ZnSnTeO6 (space group No. 150), at T = 300 K | DFT-r2SCAN | phonon thermal conductivity along the a axis 5.7 W m-1 K-1 | κ_L,b 5.7 W m-1 K-1 | lattice thermal conductivity κ_l in the c direction 5.1 W m-1 K-1
PrMnO3 (space group Pnma) | r2SCAN+U | density 6.63 g/cc
Ba2Ca2Sb2S (space group No. 139) | DFT-HSE06 | computed E_g 1.09 eV
Ba3CaAm2O9 (space group No. 164) | DFT-r2SCAN | hull distance 0.0 meV atom⁻¹ | cohesive energy 5.52 eV atom⁻¹ | density 7.37 g/cc | formation energy per atom including spin-orbit coupling -3.048 eV atom⁻¹
Ba6Al4(B6O13)(B6O14)(BO3)2 (space group No. 2), r2SCAN-optimized structure | G₀W₀@HSE06 | computed E_g 8.04 eV
AlBN2 (space group No. 115), under 7.5 GPa | B3PW91 | computed E_g^dir 4.901 eV
TiRhCu (space group No. 62) | DFT-r2SCAN | L* 78 | CIELAB a* -1 | CIE b* 2 | metric chroma C*_ab 2
CoSn(PO4)2 (space group No. 11) | r2SCAN+U | bulk modulus K 51 GPa